Calculated properties

Within DFT (r2SCAN), Li5Ce3S8 (space group R-3m) is found to have a magnetic moment of 1.00 μB/formula unit.

Within r²SCAN+rVV10, PbHg$_2$Br$_2$ (space group Pnma, No. 62) is found to have a magnetic moment of 0.00 μB/formula unit.

cristobalite-type boron phosphate (space group I$\bar{4}$, No. 82) was studied in r²SCAN+rVV10, where its magnetic moment equals 0.00 μB/formula unit.

Within DFT (r2SCAN), Fe$_3$NiTi$_2$O$_8$ (space group C2/c, No. 15) (remark: another spin order may be lower) is found to have a magnetic moment of 2.00 μB/formula unit.

Within optB86b-vdW, GaC2N3 (space group Cmcm) is found to have a magnetic moment of 0.00 μB/formula unit.

Within r²SCAN+U, Tl$_2$NpO$_2$F$_4$ (space group C2/m, No. 12) is found to have a magnetic moment of 1.00 μB/formula unit.

TaNi$_6$Al (space group P6$_3$/mmc, No. 194) was studied in revTPSS, where its magnetic moment equals 0.00 μB/formula unit.

Within DFT (PBEsol), FeCoNi$_2$ (space group P4/mmm, No. 123) is found to have a magnetic moment of 5.53 μB/formula unit.

Within DFT (r2SCAN), Zr$_5$Sb$_3$As (space group P6$_3$/mcm, No. 193) is found to have a magnetic moment of 0.00 μB/formula unit.

LiCoSbO$_4$ (space group Imma, No. 74) was studied in DFT (r2SCAN), where its magnetic moment equals 0.00 μB/formula unit.

Within DFT (r2SCAN), CaPbTe$_2$ (space group I4$_1$/amd, No. 141) is found to have a magnetic moment of 0.00 μB/formula unit.

Within optB88-vdW, CoAg$_2$ (space group Fm$\bar{3}$m, No. 225) (remark: another spin order may be lower) is found to have a magnetic moment of 1.73 μB/formula unit.

HgCr$_2$Se$_4$ (mercury chromium selenide) (space group Fd$\bar{3}$m, No. 227) was studied in DFT (PBEsol), where its magnetic moment equals 5.99 μB/formula unit.

Within hybrid DFT (HSE06), HoPdBi (space group F-43m) (remark: other calculations of this phase find no net moment) is found to have a magnetic moment of 3.53 μB/formula unit.

ScTi$_3$Co$_{16}$Au$_4$ (space group P$\bar{4}$3m, No. 215) was studied in DFT (r2SCAN) (remark: doubtful; another spin order may be lower), where its magnetic moment equals 23.03 μB/formula unit.

Co9PtNi2 (space group P4/mmm) was studied in DFT (PBEsol) (remark: another spin order may be lower), where its magnetic moment equals 16.20 μB/formula unit.

Within PBE+U, Na$_2$Cr$_2$MnO$_7$ (space group P$\bar{4}$2$_1$m, No. 113) (remark: another spin order may be lower) is found to have a magnetic moment of 7.00 μB/formula unit.

Within r²SCAN+SOC, MnAuCoGe (space group F$\bar{4}$3m, No. 216) (remark: another spin order may be lower) is found to have a magnetic moment of 6.19 μB/formula unit.

Within DFT (r2SCAN), Sr$_3$PbI$_8$ (space group P$\bar{1}$, No. 2) is found to have a magnetic moment of 0.00 μB/formula unit.

Within hybrid DFT (HSE06), AlVO$_4$ (aluminum vanadate) (space group P3$_1$21, No. 152) is found to have a magnetic moment of 0.00 μB/formula unit.

Within DFT (r2SCAN), CsLuMnS$_3$ (space group Cmcm, No. 63) is found to have a magnetic moment of 0.00 μB/formula unit.

ReSnS2Se2 (space group P-3m1) was studied in rVV10 (remark: another spin order may be lower), where its magnetic moment equals 0.88 μB/formula unit.

Sc$_4$Cr$_2$In$_3$C$_3$ (space group C2/c, No. 15) was studied in DFT (r2SCAN), where its magnetic moment equals 0.00 μB/formula unit.

Within DFT (PBE), TiTaVB$_6$ (space group R3m, No. 160) is found to have a magnetic moment of 0.00 μB/formula unit.